First-principles data

- HgMn₃S₂Te₂ (space group R3m): r2SCAN+rVV10 (remark: not the ground state) cell volume (hexagonal axes, 24 atoms) 653.4 Å³
- Ag5Ni3 (space group Amm2): r2SCAN cell volume 236.9 Å³, number of atoms in the cell 16
- TiReS₂Se₂ (space group P3m1): rev-vdW-DF2 cell volume (Z = 1) 117.5 Å³
- TiGeO₄ (space group I4̄m2): PBEsol cell volume 132.7 Å³, number of formula units Z 2, volume per atom 11.06 Å³